Calculated properties

Ni₄Pt [I4/m, tetragonal], biaxially strained by +0.8% in the (001) plane; DFT-LDA; magnetization M 0.56 μ_B/atom
ZrFe3Co2 [Imm2]; MACE-MPA-0 (machine-learned potential); V/N 13.3 Å³ per atom
AlGaSrSe₄ [P4/nbm, tetragonal]; r2SCAN+rVV10; F_vib(50 K) 30 meV per atom; F_vib(100 K) 26 meV per atom; F_vib(200 K) 4 meV per atom; F_vib(298 K) -28 meV per atom; F_vib(600 K) -169 meV per atom; F_vib(1000 K) -415 meV per atom
ScHfGa4 [Immm]; r2SCAN meta-GGA; λ_dip (reflectance) 570 nm; reflectance at the dip minimum 51 %
MoGaCa₂O₆ [P2₁/c, monoclinic]; r2SCAN+U; m_e* 3.00 m_0
ordered Tl₂Ge₀.₅Si₀.₅Se₃ [P1, triclinic]; r2SCAN+rVV10; energy offset between the first and second valence bands 0.04 eV
CuZrLa₂ [Cmmm, orthorhombic]; r2SCAN meta-GGA; (ρλ)_max (worst transport axis) 27.5 ×10⁻¹⁶ Ω m²
TiMg₂O₂N [I4/mmm, tetragonal]; r2SCAN+rVV10; maximum on-site magnetic moment 0.32 μB; spontaneous magnetization 0.00 T; unsigned degree of spin polarisation at E_F 0.00 %; E(lowest non-FM order) − E(FM) -14 meV per magnetic atom
GeH2SI2 [Cmc21]; r2SCAN+rVV10; principal EFG component V_zz at the I site 34.4 ×10²¹ V/m²; asymmetry parameter η of the I EFG tensor 0.31; absolute value of the nuclear quadrupole coupling constant of iodine 573 MHz; highest-frequency I NQR line 169 MHz
YbClF [P4/nmm, tetragonal], absolute temperature 600 K; r2SCAN meta-GGA; median v_g (heat carriers, lowest-κ direction) 1.5 km/s; median relaxation time τ of the heat carriers in the most thermally resistive direction 5.5 ps
CdHg2S3 [C2], neutral Hg vacancy, 24-atom cell; OFR2; theoretical max. energy gap near E_F 1.248 eV; theoretical ε(lowest unoccupied) − ε(highest occupied) 1.248 eV
BaAg2SiO4 [I222]; r2SCAN meta-GGA; elastic modulus c44 34.4 GPa; elastic modulus c55 34.2 GPa; elastic modulus c66 17.3 GPa